Simulation summary

hybrid DFT (HSE06) run on Rb4OBr2 [I4/mmm, no. 139] finished: volume of the unit cell = 522.3 Å³, number of atoms in the cell = 14, volume per atom = 37.31 Å³
DFT-PBEsol run on ordered W0.5Mo0.5Ru3 [P-6m2, no. 187] finished: volume of the unit cell (8 atoms) = 110.6 Å³
SCAN run on cotunnite-type CaH2 [Pnma, no. 62] finished: volume of the unit cell (Z = 4) = 140.3 Å³
DFT (LDA) run on WRe [Pm-3m] finished: volume of the unit cell = 30.06 Å³, number of formula units Z = 1
AM05 run on CsNaCdO2 [C2/m] finished: volume of the unit cell = 395.4 Å³, number of formula units Z = 4
MACE-MPA-0+D3(BJ) (machine-learned potential) run on tin oxide SnO2 [P6222, no. 180] finished: volume of the unit cell (Z = 3) = 202.7 Å³
PET-OMat-S (machine-learned potential) run on Zn3B2Ge3C2 [P-6m2] finished: volume of the unit cell = 132.7 Å³, number of formula units Z = 1
SCAN run on intermetallic PtIr [Pmmn, no. 59] finished: volume of the unit cell (Z = 2) = 56.79 Å³, volume per atom = 14.20 Å³
DFT-PBEsol run on LuAlTa2O8 [Immm] finished: volume of the unit cell = 277.0 Å³, number of atoms in the cell = 24
DFT (r2SCAN) run on intermetallic WPt3 [I4/mmm, no. 139] finished: volume of the unit cell = 121.5 Å³, number of atoms in the cell = 8, volume per atom = 15.19 Å³
r²SCAN+U run on βII-Li2CoSiO4 finished: volume of the unit cell (16 atoms) = 162.2 Å³, volume per atom = 10.14 Å³
MACE-MPA-0 (machine-learned potential) run on cadmium hafnium nitride CdHfN2 [R-3m, no. 166] finished: volume of the unit cell (hexagonal axes, Z = 3) = 155.2 Å³, volume per atom = 12.93 Å³